DFT results

MoGe in P-6m2 was studied in LDA, where its volume of the unit cell (2 atoms) equals 30.40 Å³.
Within TM, Ni<sub>6</sub>SiSb in P4/mmm is found to have a unit cell volume (Z = 1) of 90.88 Å³.
Within r2SCAN, Zr2Pt9Zn in P4/mmm is found to have a unit cell volume of 189.1 Å³ and a number of formula units Z of 1.
BiNbO<sub>4</sub> (bismuth niobate) in P3<sub>1</sub>21 was studied in r2SCAN, where its unit cell volume equals 370.6 Å³ and its number of atoms in the cell equals 18.
Within r2SCAN, MgNi<sub>3</sub>Be<sub>2</sub> in P6/mmm is found to have a cell volume V (6 atoms) of 67.44 Å³.
Zn<sub>3</sub>Se<sub>2</sub>Te in C222 was studied in r2SCAN, where its cell volume equals 268.2 Å³ and its number of atoms in the cell equals 12.
Within HSE06, YRu<sub>2</sub>Li<sub>3</sub> in P6/mmm is found to have a cell volume V of 98.10 Å³ and a number of formula units Z of 1.
Hg2STe in P3m1 was studied in PBEsol, where its conventional cell volume equals 119.7 Å³ and its number of atoms in the cell equals 4.
Within rev-vdW-DF2, La<sub>2</sub>CuAl<sub>3</sub> in Cm is found to have a unit cell volume (Z = 2) of 275.1 Å³.
Within PBE+D3(BJ), TiSSe in P6<sub>3</sub>mc is found to have a cell volume of 118.5 Å³ and a number of formula units Z of 2.
Within r2SCAN+rVV10, In<sub>2</sub>AlP<sub>3</sub> in P3m1 is found to have a volume of the unit cell of 142.1 Å³ and a number of atoms in the cell of 6.
Within LDA, SiSe<sub>2</sub> (silicon diselenide) in P6<sub>3</sub>mc is found to have a unit cell volume (6 atoms) of 124.8 Å³.
PtSiBi in C2/m was studied in r2SCAN, where its unit cell volume (Z = 4) equals 257.3 Å³.
Within r2SCAN, ScRh<sub>6</sub>GeP<sub>3</sub> in P-6 is found to have a unit-cell volume (11 atoms) of 158.2 Å³ and a volume per atom of 14.38 Å³.
dhcp aluminum was studied in PBE+D3(BJ), where its cell volume (4 atoms) equals 63.35 Å³ and its volume per atom equals 15.84 Å³.
Within HSE06, Sn2Cd3SSe4 in R3m is found to have a unit cell volume (hexagonal axes, 30 atoms) of 724.8 Å³ and a volume per atom of 24.16 Å³.
SC16 aluminum arsenide was studied in r2SCAN, where its cell volume (Z = 8) equals 338.3 Å³ and its volume per atom equals 21.14 Å³.
HfTi<sub>2</sub>Fe<sub>3</sub>Al<sub>6</sub> in Imm2 was studied in PBEsol, where its cell volume V (Z = 2) equals 327.4 Å³ and its volume per atom equals 13.64 Å³.
Mg<sub>2</sub>(CO<sub>3</sub>)F<sub>2</sub> in C2/c was studied in r2SCAN+U, where its unit cell volume (Z = 4) equals 315.2 Å³ and its volume per atom equals 9.850 Å³.
Within r2SCAN+rVV10, MoCu in R-3m is found to have a volume of the unit cell (hexagonal axes) of 82.33 Å³ and a number of formula units Z of 3.
Within r2SCAN, IrGe4 in P3121 is found to have a cell volume V (15 atoms) of 262.7 Å³.
Within r2SCAN, Sn<sub>4</sub>C<sub>2</sub>AsSe in P-6m2 is found to have a cell volume V of 150.5 Å³, a number of atoms in the cell of 8 and a volume per atom of 18.81 Å³.
Within r2SCAN+rVV10, Y3NiSn3 in C2/m is found to have a cell volume (28 atoms) of 676.8 Å³.
Within r2SCAN+D4, Hg5O4Cl2 in C2/m is found to have a volume of the conventional unit cell (22 atoms) of 442.6 Å³ and a volume per atom of 20.12 Å³.